Calculated properties

Crystal & Space group & Theory & Result \\
\hline
Li2PdPt & P-6m2 & PBE & volume of the unit cell (Z = 1) 56.00 Å³ \\
Ta2WC3 & P63/mmc & r2SCAN & cell volume 129.7 Å³; number of atoms in the cell 12 \\
Mg3AuAg2 & P4/mmm & r2SCAN & cell volume (6 atoms) 107.0 Å³ \\
MnFePd3Ni3 & P-4m2 & PET-OMat-S (machine-learned potential) & cell volume 104.4 Å³; number of formula units Z 1 \\